At the PBE+U level, monoclinic BaO₈Sr₃V₂ (space group #8) shows a unit-cell volume of 795.8 Å³ and a number of atoms in the cell of 56.

At the hybrid DFT (HSE06) level, tetragonal Ag₂I₄Zn (space group #82) shows a unit-cell volume (14 atoms) of 519.8 Å³.

At the DFT (r2SCAN) level, Mg2B2O5 (space group P-1) shows a unit-cell volume (Z = 2) of 170.6 Å³.

According to DFT (r2SCAN), cubic Li₂MgSi (space group #215) has a unit-cell volume of 255.8 Å³ and a number of formula units Z of 4.

At the r2SCAN+rVV10 level, trigonal Se₂SnTe₄W₂ (space group #156) shows a unit-cell volume (9 atoms) of 238.9 Å³.

According to MACE-MPA-0 (machine-learned potential), rhombohedral AsGaInSb (space group #160) has a unit-cell volume (hexagonal axes) of 362.1 Å³ and a number of atoms in the cell of 12.

According to DFT-PBEsol, trigonal Cu₂Ga₂MgZn (space group #164) has a unit-cell volume (6 atoms) of 88.04 Å³.

According to PET-OMAD-S (machine-learned potential), monoclinic C₆Hf₅Ta (space group #12) has a unit-cell volume (Z = 2) of 287.3 Å³.